Calculated properties

formula & space group & case & theory & result \\
\hline
Cu$_{2}$ZnGeTe$_{4}$ & I$\bar{4}$, tetragonal & - & a constant relaxation time in r2SCAN with spin-orbit coupling & Seebeck coefficient without doping at 600 K -14 μV/K; Seebeck coefficient with 10²⁰ electrons per cm³ at 600 K from the bands alone -87 μV/K; Seebeck coefficient with 10²⁰ holes per cm³ at 600 K from the bands alone 87 μV/K \\
Na$_{2}$PtH$_{4}$ & I4/mmm, tetragonal & temperature: 600, bands: hse06, doping: 20 & Boltzmann transport at a constant relaxation time (r2SCAN's bands fitted to HSE06's, with spin-orbit coupling) & Seebeck coefficient with 10²⁰ electrons per cm³ at 600 K from the bands alone -132 μV/K; conductivity mass with 10²⁰ electrons per cm³ at 600 K 0.54 mₑ; complexity factor with 10²⁰ electrons per cm³ at 600 K 1.0; peak power factor with electrons at 600 K for 10 fs 9.1 μW/(cm K²); peak power factor with electrons at 600 K for 10 fs along the best axis 12.5 μW/(cm K²); ratio of the best axis's peak power factor with electrons at 600 K to the worst axis's at that doping 1.7 \\
CaMg$_{2}$Hg & Cmcm, orthorhombic & - & r2SCAN, for the best-conducting or the mean polarisation & energy of the lowest plasmon for the best-conducting or the mean polarisation 9.40 eV \\
Cs$_{2}$CoO$_{3}$ & Cmcm, orthorhombic & - & r2SCAN+U & formation energy -1.38 eV/atom \\